Calculated properties

Calculations on rhombohedral TlPb$_{2}$InBr$_{6}$ (R3) with r2SCAN+rVV10 yield a volume of 36.6 Å³ per atom.